Simulation summary

YMg5Pd2 (space group Immm, No. 71)
functional: r²SCAN
nearest neighbours (Mg–Pd): 2.69 Å
nearest neighbours (Y–Pd): 3.03 Å

SrCaCrF7 (space group Pnma, No. 62)
functional: r²SCAN+U
quadrupole coupling size (Ca): 2.10 MHz
highest NQR line (Ca): 0.444 MHz
field gradient Vzz (Cr): -1.57 ×10²¹ V/m²
field gradient's asymmetry (Cr): 0.49
quadrupole coupling size (Cr): 5.71 MHz
highest NQR line (Cr): 2.96 MHz

Ba8AgGa2 (space group C2/m)
functional: r²SCAN+rVV10
formation energy: -0.2 eV per atom

amorphous Si64H27N9 at 2.093 g/cm³
functional: r²SCAN+rVV10
remark: a learned potential made the glass; this method failed its lab check; its conductivities tend to be low
Allen-Feldman thermal conductivity (600 K): 0.612 W/(m K)

SbNS (space group P2_1/c, No. 14)
functional: r²SCAN+rVV10
nearest neighbours (N–N): 1.09 Å
nearest neighbours (Sb–S): 2.43 Å

ScZrN2 (space group P-3m1, No. 164)
functional: r²SCAN
bulk modulus: 236 GPa

ilmenite-type ZnSnO3 (space group R-3, No. 148), substitutional Al on the Zn site (Al_Zn), under the most favorable growth conditions for the defect
functional: r²SCAN with HSE06 band edges
remark: further charges may be stable
formation energy with Fermi level at valence band top (charge +1): -2.50 eV
formation energy with Fermi level at valence band top (charge 0): 0.84 eV

YSc6S8 (space group Fm-3m, No. 225)
functional: r²SCAN
reflectance (450 nm): 11 %
reflectance (550 nm): 9 %
reflectance (633 nm): 54 %
reflectance (650 nm): 59 %

CuSbTe (space group Pnma, No. 62)
functional: GGA-PBEsol
volume: 28 Å³ per atom

K5AuO2I2 (space group Pbam, No. 55)
functional: r²SCAN+rVV10
mean phonon frequency (K): 122 cm-1
mean phonon frequency (Au): 92 cm-1
mean phonon frequency (O): 329 cm-1
mean phonon frequency (I): 66 cm-1

GGG (Gd3Ga5O12), (110) slab
functional: r²SCAN+rVV10
surface energy: 2.2 J/m²

Ti3AuZn2 (space group P4/mmm, No. 123)
functional: r²SCAN
largest spin moment within a sphere: 0.79 μB

ZnGa2SnAs4 (space group I-42m, No. 121)
functional: GGA-PBEsol
remark: without LO-TO splitting
highest zone-center phonon frequency: 253 cm⁻¹

Ra2ScWO6 (space group R-3m)
functional: r²SCAN+U
field gradient Vzz (Ra): -6.53 ×10²¹ V/m²
field gradient's asymmetry (Ra): 0.00
field gradient Vzz (Sc): -0.25 ×10²¹ V/m²
field gradient's asymmetry (Sc): 0.07
quadrupole coupling size (Sc): 1.31 MHz
highest NQR line (Sc): 0.281 MHz

VMoO5 (space group P4/n, No. 85), XPS V 2p3/2 signal
functional: HSE06
binding energy from the valence band top: 513.81 eV

ScFe2GaC (space group Cmcm, No. 63)
functional: r²SCAN
log moment slope with log volume: 1.42
hydrostatic bulk modulus: 134 GPa

Ba2InAlSe5 (space group Cmc2_1, No. 36)
functional: r²SCAN+rVV10
bulk modulus: 42 GPa

Rb3W2Cl9 (space group P6_3/mmc, No. 194)
functional: HSE06
calculated band gap: 3.1 eV

P41212 SiO2(100) on Cmcm Al2TiO5(010)
functional: r²SCAN+rVV10 with HSE06 band edges
valence offset (film less substrate): -0.938 eV
conduction offset (film less substrate): 1.90 eV

BaYAuS3 (space group Cmcm, No. 63)
functional: r²SCAN
volume: 24 Å³ per atom

Ir5BeGa4 (space group P4/mmm, No. 123)
functional: r²SCAN
mean Bader basin volume (Ir): 18.5 Å³
mean Bader basin volume (Be): 2.1 Å³
mean Bader basin volume (Ga): 9.5 Å³

melt-quenched amorphous O66.67Hf33.33, substitutional Cd on the Hf site (Cd_Hf), mean across sites
functional: HSE06
remark: this method missed its lab check; a learned potential made the glass
vertical level above valence band (charge -1 to -2): 2.93 eV
vertical level below conduction band (charge -1 to -2): 2.68 eV

AgBiSCl2 (space group Cmcm, No. 63), substitutional N on the S site (N_S)
functional: HSE06
transition level above valence band (0/-1): 0.41 eV
transition level below conduction band (0/-1): 1.55 eV

Sc3ZnAl2 (space group P4/mmm, No. 123), (110)-plane biaxial strain: +1.5%
functional: r²SCAN
lowest optical phonon at the zone centre (negative if imaginary): 114.3 cm⁻¹

RaPuO4(OH)·H2O (space group P-1, No. 2)
functional: r²SCAN
electron density of states mass: 10 m_e
effective density of conduction states at 300 K: 8.4e+20 per cm³
distance to the next conduction band of its spin: 0.01 eV
distance to the conduction bottom of the other spin: 0.03 eV
hole density of states mass: 26 m_e
effective density of valence states at 300 K: 3.4e+21 per cm³

LaTaO4 (space group Cmc2_1, No. 36), substitutional Gd on the Ta site (Gd_Ta), on 1 of 4 sublattice sites
functional: AM05+U
net spin moment of the cell: 7 μB
largest spin moment on one atom: 6.861 μB

CdSiP2 (space group I-42d, No. 122), (100)-plane biaxial strain: +1%
functional: r²SCAN+D3(BJ)
calculated smallest direct gap: 1.681 eV
measured: unstrained CdSiP2 (chalcopyrite, I-42d): smallest direct gap = 2.71 eV (90 K, thermoreflectance)

In2B3P4As (space group R3m, No. 160)
functional: GGA-PBEsol
volume: 17 Å³ per atom

Ca3Pt2Zn9 (space group Immm, No. 71)
functional: r²SCAN
absorption of a small sphere in water (400 to 700 nm): 25 μm²/μm³
absorption of a small sphere in water (700 to 1350 nm): 3.6 μm²/μm³

Sc2TaC2 (space group C2/c)
functional: GGA-PBEsol
bulk modulus: 150 GPa

Sc3PtAuIn3 (space group P-6, No. 174)
functional: r²SCAN
quadrupole coupling size (In): 170 MHz
highest NQR line (In): 28.2 MHz

TiNi2 (space group Fd-3m, No. 227)
functional: PET-OMat-S (machine-learned potential)
bulk modulus: 183 GPa